Calculated properties

PbGa2I2Br2 (C2/m) by r2SCAN+rVV10 -> electrons per atom (filled shells, I 5p) 5.2, band centre from the valence band top (filled shells, I 5p) -1.67 eV, electrons per atom (filled shells, Br 4p) 5.3, band centre from the valence band top (filled shells, Br 4p) -2.47 eV
La2TaRh3As4 (P-4m2) by r2SCAN -> electrons per atom (filled shells, Rh 4d) 8.3, band centre from the Fermi level (filled shells, Rh 4d) -2.82 eV, electrons per atom (filled shells, As 4s) 1.5, band centre from the Fermi level (filled shells, As 4s) -11.91 eV, electrons per atom (filled shells, As 4p) 3.5, band centre from the Fermi level (filled shells, As 4p) -4.22 eV
KPdCl3 (C2/m) by r2SCAN+rVV10 -> electrons per atom (filled shells, K 3p) 6.0, band centre from the valence band top (filled shells, K 3p) -12.21 eV, electrons per atom (filled shells, Pd 4d) 8.8, band centre from the valence band top (filled shells, Pd 4d) -1.57 eV, electrons per atom (filled shells, Cl 3p) 5.5, band centre from the valence band top (filled shells, Cl 3p) -2.49 eV
Fr3Mg2F7 (I4/mmm) by r2SCAN -> electrons per atom (filled shells, F 2p) 5.8, band centre from the valence band top (filled shells, F 2p) -1.22 eV
LaAg2Al (Pnma) by r2SCAN -> electrons per atom (filled shells, La 5d) 2.3, band centre from the Fermi level (filled shells, La 5d) -2.10 eV, electrons per atom (filled shells, La 4f) 0.1, band centre from the Fermi level (filled shells, La 4f) -1.86 eV, electrons per atom (filled shells, Ag 4d) 9.7, band centre from the Fermi level (filled shells, Ag 4d) -5.26 eV
ScHfSb (I4/mmm) by r2SCAN -> electrons per atom (filled shells, Sb 5p) 3.8, band centre from the Fermi level (filled shells, Sb 5p) -3.53 eV
Ba8Bi3PBr4 (R-3m) by r2SCAN+rVV10 -> electrons per atom (filled shells, Ba 5p) 6.0, band centre from the valence band top (filled shells, Ba 5p) -13.49 eV, electrons per atom (filled shells, Bi 6s) 1.8, band centre from the valence band top (filled shells, Bi 6s) -9.09 eV, electrons per atom (filled shells, Bi 6p) 5.0, band centre from the valence band top (filled shells, Bi 6p) -0.58 eV
C6H4CdN4S2 (P21/m) by r2SCAN+rVV10 -> electrons per atom (filled shells, Cd 4d) 10, band centre from the valence band top (filled shells, Cd 4d) -7.14 eV, electrons per atom (filled shells, C 2p) 2.3, band centre from the valence band top (filled shells, C 2p) -4.96 eV, electrons per atom (filled shells, N 2p) 3.5, band centre from the valence band top (filled shells, N 2p) -3.83 eV
Sc3PdSe (Cmcm) by r2SCAN -> electrons per atom (filled shells, Sc 3d) 1.8, band centre from the Fermi level (filled shells, Sc 3d) -1.82 eV, electrons per atom (filled shells, Pd 4d) 9.2, band centre from the Fermi level (filled shells, Pd 4d) -3.59 eV, electrons per atom (filled shells, Se 4p) 4.7, band centre from the Fermi level (filled shells, Se 4p) -4.83 eV
CaCuGa4 (Cmcm) by r2SCAN -> electrons per atom (filled shells, Cu 3d) 9.7, band centre from the Fermi level (filled shells, Cu 3d) -3.99 eV, electrons per atom (filled shells, Ga 4s) 1.2, band centre from the Fermi level (filled shells, Ga 4s) -6.20 eV, electrons per atom (filled shells, Ga 4p) 2.3, band centre from the Fermi level (filled shells, Ga 4p) -3.53 eV
Sb2Se (C2/m) by r2SCAN+rVV10 -> electrons per atom (filled shells, Sb 5s) 1.8, band centre from the Fermi level (filled shells, Sb 5s) -9.23 eV, electrons per atom (filled shells, Sb 5p) 3.0, band centre from the Fermi level (filled shells, Sb 5p) -3.66 eV, electrons per atom (filled shells, Se 4p) 4.4, band centre from the Fermi level (filled shells, Se 4p) -3.17 eV
TaIrCuAl (F-43m) by r2SCAN -> electrons per atom (filled shells, Al 3p) 2.6, band centre from the valence band top (filled shells, Al 3p) -3.96 eV